With DFT (r2SCAN), we obtain for strontium lead fluoride (Sr2PbF6) in Immm (evaluated at temperature T = 300 K) a lattice thermal conductivity along the a axis within a single 100 nm grain of 2.5 W/m-K, a lattice contribution to the thermal conductivity along b within one grain of size 100 nm of 1.8 W/m-K and a c-axis lattice thermal conductivity of a single 100 nm grain of 1.7 W/m-K.